{"compound": "ZnO", "system": "Fe migration by the interstitial mechanism, wurtzite, charge +2, unpaired electrons: 4", "method": "DFT (r2SCAN)", "remark": "this method missed its lab check", "migration barrier (within the (0 0 1) plane) [eV]": 0.29}
{"compound": "rock-salt europium telluride", "method": "HSEsol", "spin moment of Eu [μB]": 6.95, "observed": "ordered moment = 6.94 μB (NaCl type, for Eu, extrapolated to 0 K)"}
{"compound": "Sr(OH)2·H2O", "space_group": "Pmc21, orthorhombic", "method": "r2SCAN+rVV10 shifted to the HSE06 gap", "refractive index at 589 nm (along a)": 1.61, "refractive index at 589 nm (along b)": 1.61, "refractive index at 589 nm (along c)": 1.59}
{"compound": "F-43m GaAs (110) grown on P3121 Se (10-10)", "method": "r2SCAN+rVV10 with HSE06 band edges", "valence offset (film less substrate) [eV]": 0.374, "conduction offset (film less substrate) [eV]": 0.105}
{"compound": "Cu2 F8 Zr1", "space_group": "I222, orthorhombic", "method": "r2SCAN+U", "quadrupole coupling size (Zr) [MHz]": 30.9, "highest NQR line (Zr) [MHz]": 8.65}
{"compound": "Pnnm RuP2 (010) grown on I41/amd YPO4 (110)", "method": "r2SCAN+rVV10 with HSE06 band edges", "valence offset (film less substrate) [eV]": 2.78, "conduction offset (film less substrate) [eV]": -4.05}
{"compound": "O6 Ru1 Sr1 Ta1", "space_group": "P312, trigonal", "method": "DFT (r2SCAN)", "gap slope with pressure [meV/GPa]": -0.8, "calculated gap slope with log volume [eV]": 0.07, "calculated least direct gap slope with log volume [eV]": 0.05, "log moment slope with log volume": 0.05, "hydrostatic bulk modulus [GPa]": 93.6}
{"compound": "beta-Ga2Se3", "space_group": "Cc", "method": "hybrid DFT (HSE06)", "formation energy [eV per atom]": -0.70, "observed": "Ga2Se3 (cubic, F-43m): formation enthalpy = -408.8 kJ/mol, or -0.8474 eV/atom (298 K)"}